DFT results

[DFT (r2SCAN)] Cu2AuAl (Pmmn): plasma frequency = 7.36 eV, rms Fermi velocity = 10.0 ×10⁵ m/s, resistivity times mean free path = 9.64 ×10⁻¹⁶ Ω m², lowest plasma frequency = 6.61 eV, highest plasma frequency = 8.49 eV, resistivity times mean free path along best axis = 7.61 ×10⁻¹⁶ Ω m²
[DFT (r2SCAN)] Pr2BiO2 (No. 139): plasma frequency = 4.29 eV, rms Fermi velocity = 10.8 ×10⁵ m/s, resistivity times mean free path = 28.8 ×10⁻¹⁶ Ω m², lowest plasma frequency = 0.22 eV, highest plasma frequency = 5.25 eV, resistivity times mean free path along best axis = 19.2 ×10⁻¹⁶ Ω m²
[DFT (r2SCAN)] ordered ScSn0.5Ge0.5 (No. 11): plasma frequency = 3.52 eV, rms Fermi velocity = 4.65 ×10⁵ m/s, resistivity times mean free path = 19.0 ×10⁻¹⁶ Ω m², lowest plasma frequency = 2.00 eV, highest plasma frequency = 5.21 eV, resistivity times mean free path along best axis = 8.64 ×10⁻¹⁶ Ω m²
[DFT (r2SCAN)] LaFeGe2 (No. 2): plasma frequency = 1.97 eV, rms Fermi velocity = 2.77 ×10⁵ m/s, resistivity times mean free path = 38.2 ×10⁻¹⁶ Ω m², lowest plasma frequency = 1.54 eV, highest plasma frequency = 2.20 eV, resistivity times mean free path along best axis = 30.5 ×10⁻¹⁶ Ω m²
[DFT (r2SCAN)] HfPtSi2 (No. 63): plasma frequency = 3.36 eV, rms Fermi velocity = 6.70 ×10⁵ m/s, resistivity times mean free path = 31.3 ×10⁻¹⁶ Ω m², lowest plasma frequency = 2.63 eV, highest plasma frequency = 3.76 eV, resistivity times mean free path along best axis = 24.9 ×10⁻¹⁶ Ω m²
[DFT (r2SCAN)] Th6Mn23-type Yb6Fe23 (No. 225): plasma frequency = 2.73 eV, rms Fermi velocity = 1.69 ×10⁵ m/s, resistivity times mean free path = 21.5 ×10⁻¹⁶ Ω m², spin polarisation of current = 77 %
[DFT (r2SCAN)] Fe2RhPt (No. 65): plasma frequency = 4.26 eV, rms Fermi velocity = 4.17 ×10⁵ m/s, resistivity times mean free path = 12.0 ×10⁻¹⁶ Ω m², lowest plasma frequency = 3.26 eV, highest plasma frequency = 5.73 eV, resistivity times mean free path along best axis = 6.95 ×10⁻¹⁶ Ω m²